Task: estimate the r2SCAN+U result for VO2 (space group Imm2).
Answer: percent expansion of the a axis for 1% volume expansion 0.26, percent change in lattice parameter b per 1% change in volume 0.37 and Δc/c0 in percent at a ΔV/V0 of 1% 0.37

Task: estimate the r²SCAN result for the niobium cobalt phosphide Nb4CoP (space group P4/mcc, no. 124).
Answer: percent expansion of the a axis for 1% volume expansion 0.34 and Δc/c0 in percent at a ΔV/V0 of 1% 0.33

Task: estimate the r2SCAN+rVV10 result for the zirconium telluride ZrTe4 (space group P4/mcc, no. 124).
Answer: percent expansion of the a axis for 1% volume expansion 0.28 and Δc/c0 in percent at a ΔV/V0 of 1% 0.43

Q: What does r²SCAN give for RbTaP2O8 (space group C2/m, no. 12)?
A: The percent expansion of the a axis for 1% volume expansion is 0.30, the percent change in lattice parameter b per 1% change in volume is 0.03 and the Δc/c0 in percent at a ΔV/V0 of 1% is 0.65.

Q: What does r2SCAN+rVV10 give for ordered GeSe0.75S0.25 (space group P-1, no. 2)?
A: The percent expansion of the a axis for 1% volume expansion is 0.33, the percent change in lattice parameter b per 1% change in volume is 0.34 and the Δc/c0 in percent at a ΔV/V0 of 1% is 0.38.

Q: What does r²SCAN give for yttrium borate (YBO3) (space group Cmcm, no. 63)?
A: The percent expansion of the a axis for 1% volume expansion is 0.40, the percent change in lattice parameter b per 1% change in volume is 0.39 and the Δc/c0 in percent at a ΔV/V0 of 1% is 0.20.

Q: What does r²SCAN give for Sr5Al9 intermetallic (space group R-3m, no. 166)?
A: The percent expansion of the a axis for 1% volume expansion is 0.33 and the Δc/c0 in percent at a ΔV/V0 of 1% is 0.34.

Task: estimate the r²SCAN result for RuAl2 intermetallic (space group I4/mmm, no. 139).
Answer: percent expansion of the a axis for 1% volume expansion 0.32 and Δc/c0 in percent at a ΔV/V0 of 1% 0.37